| Crystal | Functional | Remark | Result |
|---|---|---|---|
| amorphous C95H5 at 3.186 g/cm³ | r2SCAN+rVV10 | a learned potential made the glass; the glass is under strong stress | specific heat capacity in the harmonic approximation at 100 K 0.0446 kJ/(kg K); specific heat capacity in the harmonic approximation at 150 K 0.140 kJ/(kg K); specific heat capacity in the harmonic approximation at 200 K 0.280 kJ/(kg K); specific heat capacity in the harmonic approximation at 250 K 0.447 kJ/(kg K); specific heat capacity in the harmonic approximation at 300 K 0.622 kJ/(kg K); specific heat capacity in the harmonic approximation at 400 K 0.950 kJ/(kg K) |
| amorphous Zr55Ta31Nb7Ti7 oxide | r2SCAN+rVV10 | a learned potential made the glass | specific heat capacity in the harmonic approximation at 500 K 0.466 kJ/(kg K); specific heat capacity in the harmonic approximation at 600 K 0.482 kJ/(kg K) |
| glassy Hf$_{0.48}$Ti$_{0.22}$La$_{0.2}$Ba$_{0.1}$O$_x$ | r2SCAN+rVV10 | a learned potential made the glass | specific heat capacity in the harmonic approximation at 100 K 0.146 kJ/(kg K); specific heat capacity in the harmonic approximation at 150 K 0.211 kJ/(kg K); specific heat capacity in the harmonic approximation at 200 K 0.262 kJ/(kg K); specific heat capacity in the harmonic approximation at 250 K 0.299 kJ/(kg K); specific heat capacity in the harmonic approximation at 300 K 0.325 kJ/(kg K); specific heat capacity in the harmonic approximation at 400 K 0.359 kJ/(kg K) |
| melt-quenched amorphous Zr–Si (66 at.% Zr and 34 at.% Si) | DFT-r2SCAN | a learned potential made the glass | specific heat capacity in the harmonic approximation at 500 K 0.346 kJ/(kg K); specific heat capacity in the harmonic approximation at 600 K 0.350 kJ/(kg K) |
| glassy Sn$_{0.6}$Ga$_{0.31}$W$_{0.09}$O$_x$ | r2SCAN+rVV10 | a learned potential made the glass | specific heat capacity in the harmonic approximation at 100 K 0.161 kJ/(kg K); specific heat capacity in the harmonic approximation at 150 K 0.241 kJ/(kg K); specific heat capacity in the harmonic approximation at 200 K 0.304 kJ/(kg K); specific heat capacity in the harmonic approximation at 250 K 0.352 kJ/(kg K); specific heat capacity in the harmonic approximation at 300 K 0.388 kJ/(kg K); specific heat capacity in the harmonic approximation at 400 K 0.434 kJ/(kg K) |
| amorphous C63Si16H14N7 at 2.438 g/cm³ | r2SCAN+rVV10 | a learned potential made the glass | specific heat capacity in the harmonic approximation at 500 K 1.20 kJ/(kg K); specific heat capacity in the harmonic approximation at 600 K 1.34 kJ/(kg K) |
| amorphous Ta63Si24La13 oxide | r2SCAN+rVV10 | a learned potential made the glass | specific heat capacity in the harmonic approximation at 500 K 0.399 kJ/(kg K); specific heat capacity in the harmonic approximation at 600 K 0.416 kJ/(kg K) |
| glassy silicon barium aluminum oxynitride (Si$_{0.76}$Ba$_{0.14}$Al$_{0.1}$O$_{1.408}$N$_{0.268}$) | r2SCAN+rVV10 | a learned potential made the glass | specific heat capacity in the harmonic approximation at 500 K 0.770 kJ/(kg K); specific heat capacity in the harmonic approximation at 600 K 0.818 kJ/(kg K) |
| amorphous Si37Sr37Al26 oxide | r2SCAN+rVV10 | a learned potential made the glass | specific heat capacity in the harmonic approximation at 500 K 0.709 kJ/(kg K); specific heat capacity in the harmonic approximation at 600 K 0.743 kJ/(kg K) |
| glassy As–Sb–Se (21 at.% As, 46 at.% Sb and 33 at.% Se) | r2SCAN+rVV10 | a learned potential made the glass | specific heat capacity in the harmonic approximation at 500 K 0.252 kJ/(kg K); specific heat capacity in the harmonic approximation at 600 K 0.253 kJ/(kg K) |
| glassy Ge–Sb–S (19 at.% Ge, 45 at.% Sb and 36 at.% S) | r2SCAN+rVV10 | a learned potential made the glass | specific heat capacity in the harmonic approximation at 500 K 0.304 kJ/(kg K); specific heat capacity in the harmonic approximation at 600 K 0.306 kJ/(kg K) |
| glassy As–Se (26 at.% As and 74 at.% Se) | r2SCAN+rVV10 | a learned potential made the glass | specific heat capacity in the harmonic approximation at 500 K 0.314 kJ/(kg K); specific heat capacity in the harmonic approximation at 600 K 0.316 kJ/(kg K) |